First-principles data

r²SCAN gives BaRu2O6 in P-31m a thermal pressure coefficient along the a axis at 300 K of 0.83 MPa/K, a temperature derivative of thermal pressure in the b direction at 300 K of 0.83 MPa/K and a thermal pressure coefficient along the c axis at 300 K of 1.2 MPa/K.
r²SCAN predicts that Mn2Ge in P6_3/mmc has a thermal pressure coefficient along the a axis at 300 K of 4.1 MPa/K, a temperature derivative of thermal pressure in the b direction at 300 K of 4.1 MPa/K and a thermal pressure coefficient along the c axis at 300 K of 5.0 MPa/K.
r²SCAN predicts that tetragonal Nb4N3 has a thermal pressure coefficient along the a axis at 300 K of 5.7 MPa/K, a temperature derivative of thermal pressure in the b direction at 300 K of 5.7 MPa/K and a thermal pressure coefficient along the c axis at 300 K of 7.0 MPa/K.
r²SCAN predicts that BaAu2O4 in I41/a has a thermal pressure coefficient along the a axis at 300 K of 2.3 MPa/K, a temperature derivative of thermal pressure in the b direction at 300 K of 2.3 MPa/K and a thermal pressure coefficient along the c axis at 300 K of 2.5 MPa/K.
r²SCAN gives Y3GaO6 in Cmc21 a thermal pressure coefficient along the a axis at 300 K of 3.6 MPa/K, a temperature derivative of thermal pressure in the b direction at 300 K of 3.5 MPa/K and a thermal pressure coefficient along the c axis at 300 K of 3.6 MPa/K.
r²SCAN gives InAlN2 in Pmc2_1 a thermal pressure coefficient along the a axis at 300 K of 1.9 MPa/K, a temperature derivative of thermal pressure in the b direction at 300 K of 2.0 MPa/K and a thermal pressure coefficient along the c axis at 300 K of 1.7 MPa/K.
r²SCAN predicts that 3C-SrIrO3 has a thermal pressure coefficient along the a axis at 300 K of 2.5 MPa/K, a temperature derivative of thermal pressure in the b direction at 300 K of 4.4 MPa/K and a thermal pressure coefficient along the c axis at 300 K of 4.6 MPa/K.